Calculated properties

Q: What does GGA-PBE give for SnCSi10 (space group Cm)?
A: The unit cell volume is 469.1 Å³ and the number of formula units Z is 2.

Q: What does GGA-PBEsol give for Ba2NiAgAs2 (space group P-6m2)?
A: The cell volume V (Z = 1) is 150.6 Å³.

Task: estimate the rev-vdW-DF2 result for Pb4SSe2Te (space group Pm).
Answer: cell volume 241.3 Å³ and number of formula units Z 1

Q: What does r²SCAN give for TiVAl2 (space group P4/mmm)?
A: The unit cell volume (Z = 1) is 61.56 Å³ and the volume per atom is 15.39 Å³.